Calculations on CaMg<sub>3</sub>Cd<sub>2</sub>Bi<sub>4</sub> (space group P2/m, #10) with r2SCAN+rVV10 yield a shear modulus of elasticity of 18 GPa and a Young modulus of 48 GPa. With r2SCAN, we obtain for IrNb<sub>4</sub>S<sub>8</sub> (space group P6<sub>3</sub>/mmc, #194) a DOS(E<sub>F</sub>) (with SOC) of 0.24 per eV per atom and a cohesion energy calculated with SO coupling of 5.43 eV/atom. With r2SCAN+rVV10, we obtain for AgSc<sub>5</sub>Se<sub>8</sub> (space group F-43m, #216) (for T = 300 K) a force from third-order IFCs as % of that from second-order IFCs at classical thermal displacements of 21, a percentage share of four-phonon interactions in the scattering of heat-conducting phonons of 9 and a tunnelling contribution as a percentage of thermal conductivity of 7. Calculations on cesium pentatitanate (Cs<sub>2</sub>Ti<sub>5</sub>O<sub>11</sub>) (space group C2/m, #12) with r2SCAN yield a hole effective mass along the b axis of 12 m₀ and a hole eff. mass (c direction) of 41 m₀.